When wurtzite Ge0.5Si0.5 (P63mc) (temperature: 300) is calculated with self-consistent phonons (a learned potential corrected by r2SCAN, on DFT's structure as the potential relaxed it when warm), the lowest static mode wavenumber in the superlattice at room temperature from SCPH using an r2SCAN-corrected machine-learned force field is 41 cm-1, the lowest static phonon frequency among unit-cell-doubling modes at room temperature from SCPH using an r²SCAN-corrected interatomic potential is 68 cm-1, the static frequency of the lowest-lying zone-centre optic mode at room temperature by SCPH with an interatomic potential corrected to the r2SCAN level is 77 cm-1, the vibrational anharmonicity σ at room temperature calculated by SCPH with an r2SCAN-corrected machine-learning force field is 0.15, the V(300 K) from SCPH with an ML potential corrected to r²SCAN is 21.43 A^3/atom and the SCPH phonon free energy at room temperature using a machine-learned potential corrected to r2SCAN is 12.1 meV atom⁻¹.

We ran r2SCAN + spin-orbit coupling on holes in Ba4O3F2 (C2/m) (remark: The holes are so heavy that they may hop rather than move in bands, which the calculation assumes) and found that its Seebeck coefficient at 600 K and a carrier concentration of 1e+18 cm⁻³ is 767 μV K⁻¹, its Seebeck coefficient at 600 K and a carrier concentration of 1e+19 cm⁻³ is 569 μV K⁻¹, its Seebeck coefficient at 600 K and a carrier concentration of 1e+20 cm⁻³ is 370 μV K⁻¹ and its Seebeck coefficient at 600 K and a carrier concentration of 1e+21 cm⁻³ is 168 μV K⁻¹.